Simulation summary

Within HSE06+D3, Cu₂GaAlTe₄ [No. 82] is found to have a total spin moment of 0.00 μB per formula unit.